First-principles data

Formula, Symmetry, Case, Theory, Remark, Result
tetragonal Ga2CuAsTe2, I-4m2, hole carriers, HSE06+SOC, -, Seebeck coefficient at 600 K (doping 1e+18 per cm³) 510 μV/K; Seebeck coefficient at 600 K (doping 1e+19 per cm³) 321 μV/K; Seebeck coefficient at 600 K (doping 1e+20 per cm³) 162 μV/K; Seebeck coefficient at 600 K (doping 1e+21 per cm³) 66 μV/K
orthorhombic lithium metagermanate (Li2GeO3), Cmc21, negative charge carriers (e⁻), HSE06+SOC, -, Seebeck coefficient at 600 K (doping 1e+18 per cm³) -502 μV/K; Seebeck coefficient at 600 K (doping 1e+19 per cm³) -306 μV/K; Seebeck coefficient at 600 K (doping 1e+20 per cm³) -130 μV/K
orthorhombic MgCaSrP2, Cmc21, hole carriers, r²SCAN+SOC, -, Seebeck coefficient at 600 K (doping 1e+18 per cm³) 558 μV/K; Seebeck coefficient at 600 K (doping 1e+19 per cm³) 362 μV/K; Seebeck coefficient at 600 K (doping 1e+20 per cm³) 184 μV/K; Seebeck coefficient at 600 K (doping 1e+21 per cm³) 83 μV/K
monoclinic Cu2SiS3, Cc, electrons, HSE06+SOC, -, Seebeck coefficient at 600 K (doping 1e+18 per cm³) -552 μV/K; Seebeck coefficient at 600 K (doping 1e+19 per cm³) -363 μV/K; Seebeck coefficient at 600 K (doping 1e+20 per cm³) -223 μV/K; Seebeck coefficient at 600 K (doping 1e+21 per cm³) -121 μV/K
cubic OsMg2H6, Fm-3m, hole carriers, r²SCAN+SOC, "The holes are so heavy that they may hop rather than move in bands, which the calculation assumes", Seebeck coefficient at 600 K (doping 1e+18 per cm³) 862 μV/K; Seebeck coefficient at 600 K (doping 1e+19 per cm³) 664 μV/K; Seebeck coefficient at 600 K (doping 1e+20 per cm³) 465 μV/K; Seebeck coefficient at 600 K (doping 1e+21 per cm³) 268 μV/K
orthorhombic Nd4O4Se3, Amm2, negative charge carriers (e⁻), HSE06 hybrid DFT, -, Seebeck coefficient at 600 K (doping 1e+18 per cm³) -570 μV/K; Seebeck coefficient at 600 K (doping 1e+19 per cm³) -374 μV/K; Seebeck coefficient at 600 K (doping 1e+20 per cm³) -195 μV/K; Seebeck coefficient at 600 K (doping 1e+21 per cm³) -63 μV/K
Ag3(PF6)F2, C222, electrons, r²SCAN+SOC, -, Seebeck coefficient at 600 K (doping 1e+18 per cm³) -556 μV/K; Seebeck coefficient at 600 K (doping 1e+19 per cm³) -359 μV/K; Seebeck coefficient at 600 K (doping 1e+20 per cm³) -174 μV/K; Seebeck coefficient at 600 K (doping 1e+21 per cm³) -44 μV/K
orthorhombic ZnAgPS4, Pna21, negative charge carriers (e⁻), HSE06+SOC, -, Seebeck coefficient at 600 K (doping 1e+18 per cm³) -678 μV/K; Seebeck coefficient at 600 K (doping 1e+19 per cm³) -480 μV/K; Seebeck coefficient at 600 K (doping 1e+20 per cm³) -286 μV/K; Seebeck coefficient at 600 K (doping 1e+21 per cm³) -113 μV/K
tetragonal Sn2PtFeNb2, I-42d, negative charge carriers (e⁻), r²SCAN+SOC, "The undoped crystal's own electrons and holes change the coefficient by 10 μV/K or more up to 10¹⁸ per cm³ at 600 K and up to 10¹⁹ at 900 K, and the second set's often at heavier doping and lower temperature too. Those values hang on the gap, and on giving electrons and holes the same relaxation time. HSE06 gives these bands a gap of 1.08 eV", Seebeck coefficient at 600 K (doping 1e+18 per cm³) -531 μV/K; Seebeck coefficient at 600 K (doping 1e+19 per cm³) -356 μV/K; Seebeck coefficient at 600 K (doping 1e+20 per cm³) -172 μV/K; Seebeck coefficient at 600 K (doping 1e+21 per cm³) -53 μV/K
monoclinic zinc succinate (ZnH4C4O4), C2/c, hole carriers, r²SCAN+SOC, "The holes are so heavy that they may hop rather than move in bands, which the calculation assumes", Seebeck coefficient at 600 K (doping 1e+18 per cm³) 879 μV/K; Seebeck coefficient at 600 K (doping 1e+19 per cm³) 681 μV/K; Seebeck coefficient at 600 K (doping 1e+20 per cm³) 483 μV/K; Seebeck coefficient at 600 K (doping 1e+21 per cm³) 286 μV/K
trigonal Y2CH2, P-3m1, hole carriers, r²SCAN+SOC, "The undoped crystal's own electrons and holes change the coefficient by 10 μV/K or more up to 10²⁰ per cm³ at 300 K, up to 10²⁰ at 600 K and up to 10²⁰ at 900 K, and the second set's often at heavier doping and lower temperature too. Those values, of which some even have their sign reversed, hang on the overlap, and on giving electrons and holes the same relaxation time. r2SCAN can close a real gap. HSE06 gives these bands no gap", Seebeck coefficient at 600 K (doping 1e+18 per cm³) -40 μV/K; Seebeck coefficient at 600 K (doping 1e+19 per cm³) -39 μV/K; Seebeck coefficient at 600 K (doping 1e+20 per cm³) -29 μV/K; Seebeck coefficient at 600 K (doping 1e+21 per cm³) 13 μV/K
ZnO, F-43m, holes, r²SCAN+SOC, "The undoped crystal's own electrons and holes change the coefficient by 10 μV/K or more up to 10¹⁸ per cm³ at 900 K, and the second set's often at heavier doping and lower temperature too. Those values hang on the gap, and on giving electrons and holes the same relaxation time. r2SCAN usually makes a gap too narrow. HSE06 gives these bands a gap of 2.39 eV", Seebeck coefficient at 600 K (doping 1e+18 per cm³) 762 μV/K; Seebeck coefficient at 600 K (doping 1e+19 per cm³) 564 μV/K; Seebeck coefficient at 600 K (doping 1e+20 per cm³) 367 μV/K; Seebeck coefficient at 600 K (doping 1e+21 per cm³) 180 μV/K